Calculations on monoclinic CuScTe2 in C2/m with HSE06 + SOC yield an intrinsic S at 300 K of 291 uV/K, an intrinsic S at 600 K of 150 uV/K and an intrinsic S at 900 K of 106 uV/K.